First-principles data

Na4ScIn3S8 (No. 166) was studied in r2SCAN, where its r²SCAN bandgap excluding SOC equals 2.08 eV.
Within r2SCAN, C13H22O3 (No. 4) is found to have a r²SCAN bandgap excluding SOC of 5.09 eV.
CaSc2Te4 (No. 63) was studied in r2SCAN, where its r²SCAN bandgap excluding SOC equals 0.27 eV.
Na2UO2Se2 (C2/m) was studied in r2SCAN, where its r²SCAN bandgap excluding SOC equals 1.12 eV.
Within r2SCAN, CsAlH4 (No. 62) is found to have a r²SCAN bandgap excluding SOC of 5.51 eV.
SrAgAsO4 (No. 74) was studied in r2SCAN, where its r²SCAN bandgap excluding SOC equals 2.04 eV.
Within r2SCAN, SrZnSnSe4 (Ama2) is found to have a r²SCAN bandgap excluding SOC of 2.14 eV. In the lab, SrZnSnSe4 (orthorhombic) shows a band gap of 1.82 eV.
Cs2PdBr2F4 (No. 139) was studied in r2SCAN, where its r²SCAN bandgap excluding SOC equals 1.01 eV.